DFT results

At the the study of a defect in HSE06 (with r2SCAN's lattice and size correction) level, H at an interstitial site in Cu2S (space group #96) shows a depth of the defect donor level from the conduction band edge (HSE06 hybrid functional) of 1.40 eV, a defect acceptor ionization energy EA − EV calculated with HSE06 of 1.06 eV, a HSE06-calculated depth ΔE of the deepest defect level from the closer of Ec and Ev of 0.65 eV and a formation energy of interstitial H⁺ at the valence band maximum (HSE06, relative to H2 gas) of 1.83 eV. According to a hydrogen-like model (on r2SCAN's band mass), an Al atom occupying a Mg lattice site in Mg3ZnO4 (space group #221) (remark: a hydrogen-like estimate) has a depth of the defect donor level from the conduction band edge (HSE06 hybrid functional) of 0.03 eV and a HSE06-calculated depth ΔE of the deepest defect level from the closer of Ec and Ev of 0.03 eV. At the a hydrogen-like model (on r2SCAN+rVV10's band mass) level, Cl on Te's site in Cd3Te2Se (space group Cc) (remark: a hydrogen-like estimate) shows a depth of the defect donor level from the conduction band edge (HSE06 hybrid functional) of 0.01 eV and a HSE06-calculated depth ΔE of the deepest defect level from the closer of Ec and Ev of 0.01 eV. According to the study of a defect in HSE06 (with r2SCAN's lattice and size correction), a Co atom occupying a Ni lattice site in Zn2Ni3O8 (space group #12) has a depth of the defect donor level from the conduction band edge (HSE06 hybrid functional) of 2.12 eV, a defect acceptor ionization energy EA − EV calculated with HSE06 of 1.31 eV and a HSE06-calculated depth ΔE of the deepest defect level from the closer of Ec and Ev of 1.08 eV. According to the study of a defect in HSE06 (on r2SCAN's structures), a Mg atom occupying a Li lattice site in LiF (space group #194) has a depth of the defect donor level from the conduction band edge (HSE06 hybrid functional) of 1.25 eV, a defect acceptor ionization energy EA − EV calculated with HSE06 of 10.27 eV and a HSE06-calculated depth ΔE of the deepest defect level from the closer of Ec and Ev of 1.25 eV.